{"formula": "rhombohedral KAuF6", "sg": "R-3", "xc": "r²SCAN", "unit cell volume (hexagonal axes) [Å³]": 350.2, "number of atoms in the cell": 24}
{"formula": "trirutile CoSb2O6", "xc": "r2SCAN0", "cell volume (18 atoms) [Å³]": 198.2}
{"formula": "hexagonal Na2AuSb", "sg": "P63/mmc", "xc": "r2SCAN+rVV10", "volume of the unit cell (8 atoms) [Å³]": 194.3}
{"formula": "tetragonal Hf3NbO8", "sg": "I-42m", "xc": "MACE-MPA-0 (machine-learned potential)", "cell volume V [Å³]": 269.0, "number of formula units Z": 2, "volume per atom [Å³]": 11.21}
{"formula": "wurtzite SiGe", "sg": "P63mc", "xc": "HSE06", "unit cell volume [Å³]": 85.24, "number of atoms in the cell": 4, "volume per atom [Å³]": 21.31}
{"formula": "GdRh4Cd5", "sg": "P4/m", "xc": "r²SCAN", "cell volume V [Å³]": 177.5, "number of formula units Z": 1, "volume per atom [Å³]": 17.75}
{"formula": "tetragonal TiMoNi", "sg": "I4mm", "xc": "PBEsol", "unit cell volume (Z = 2) [Å³]": 82.07}
{"formula": "rhombohedral Pt3Te2", "sg": "R32", "xc": "r²SCAN", "unit cell volume (hexagonal axes, 15 atoms) [Å³]": 319.2}
{"formula": "monoclinic La2Ru3Fe3Si4", "sg": "P2/m", "xc": "PBEsol", "unit cell volume [Å³]": 184.1, "number of formula units Z": 1, "volume per atom [Å³]": 15.35}
{"formula": "monoclinic Co2P2SeS", "sg": "P21", "xc": "r²SCAN", "unit-cell volume [Å³]": 166.2, "number of atoms in the cell": 12, "volume per atom [Å³]": 13.85}
{"formula": "tetragonal BaSrRu4As4", "sg": "P4/mmm", "xc": "r²SCAN", "unit cell volume [Å³]": 206.7, "number of formula units Z": 1}
{"formula": "Ti2O3", "sg": "P-31c", "xc": "PET-OMat-S (machine-learned potential)", "volume of the conventional unit cell [Å³]": 219.5, "number of atoms in the cell": 20}
{"formula": "tetragonal FeAu2Ni", "sg": "P4/mmm", "xc": "PET-OMat-S (machine-learned potential)", "remark": "not the ground state", "conventional cell volume [Å³]": 59.14, "number of formula units Z": 1}
{"formula": "trigonal HgP2", "sg": "P-3m1", "xc": "LDA", "remark": "doubtful: it relaxed to a cell whose proportions differ from the given one's by over 8%", "unit cell volume [Å³]": 60.57, "number of atoms in the cell": 3}
{"formula": "alpha-OsP4", "sg": "P21/c", "xc": "r²SCAN", "unit cell volume (Z = 2) [Å³]": 155.2, "volume per atom [Å³]": 15.52}
{"formula": "cubic CsTaO3", "xc": "r2SCANh", "cell volume (5 atoms) [Å³]": 68.90}